- TaScPb₂O₆ (P4/mmm): MACE-MPA-0 (machine-learned potential) volume of the conventional unit cell 138.5 Å³, number of formula units Z 1, volume per atom 13.85 Å³
- FeAcO₆Cl (P312): PBEsol unit cell volume 114.5 Å³, number of atoms in the cell 9
- NpTaO4 (P2/c): r2SCAN+U cell volume (Z = 2) 160.9 Å³
- PbSnO₂ (P4mm): LDA unit cell volume (4 atoms) 72.06 Å³, volume per atom 18.01 Å³
- YbWF6 (Fm-3m): r2SCAN unit cell volume 600.0 Å³, number of atoms in the cell 32
- BaCrMn3As3 (Cmme): r2SCAN unit cell volume 681.6 Å³, number of atoms in the cell 32, volume per atom 21.30 Å³
- VTa₂MoC₂ (Pm): PET-OMAD-S (machine-learned potential) unit cell volume (6 atoms) 75.03 Å³
- Zn₂Au₂ZrSr (P3̄m1): r2SCAN cell volume (6 atoms) 129.3 Å³
- NiCoB₂ (Amm2): PET-MAD-S 1.6 (machine-learned potential) unit cell volume (Z = 2) 61.76 Å³
- Cs2Tl3Mg2F9 (I4/mmm): r2SCAN+rVV10 cell volume (Z = 2) 561.6 Å³
- Sc2Fe4SiGeC2 (Amm2): HSE06 unit cell volume 240.7 Å³, number of formula units Z 2
- LuB₂C₂ (P4/mbm): r2SCAN unit cell volume 97.23 Å³, number of atoms in the cell 10
- BaCdCu4O6 (C2/m): PBEsol (remark: doubtful: it relaxed to a cell whose proportions differ from the given one's by over 8%) unit cell volume 315.9 Å³, number of atoms in the cell 24
- Pd₂LaBaP₂ (C2/m): HISS volume of the unit cell 270.6 Å³, number of formula units Z 2
- Mg₂Pb₃S₅ (C2/m): r2SCAN cell volume V 465.9 Å³, number of atoms in the cell 20
- In6N3S2O (C2/m): r2SCAN+rVV10 unit cell volume 380.0 Å³, number of atoms in the cell 24
- SnZnCu₂Te₂Se₂ (C2): r2SCAN+rVV10 volume of the unit cell (Z = 2) 406.1 Å³, volume per atom 25.38 Å³
- ordered GaP₀.₂As₀.₈ (R3m): PET-MAD-S 1.6 (machine-learned potential) cell volume (hexagonal axes, 30 atoms) 668.4 Å³
- Li₂HN (R3m): r2SCAN volume of the unit cell (hexagonal axes, Z = 3) 98.54 Å³, volume per atom 8.212 Å³
- GaZrSc₂C (P4/mmm): PBEsol volume of the unit cell 87.06 Å³, number of formula units Z 1, volume per atom 17.41 Å³
- Pd₂Rb₄PoSe₂S (Pmma): vdW-DF3-opt2 unit cell volume (20 atoms) 598.4 Å³, volume per atom 29.92 Å³
- InLiSe₂ (I4₁/amd): PBEsol volume of the conventional unit cell (16 atoms) 343.4 Å³
- CuTiSiP (P4/nmm): r2SCAN cell volume V 109.0 Å³, number of formula units Z 2, volume per atom 13.62 Å³
- Sn₂AlInO₆ (R3): PBEsol unit-cell volume (hexagonal axes) 369.8 Å³, number of formula units Z 3, volume per atom 12.33 Å³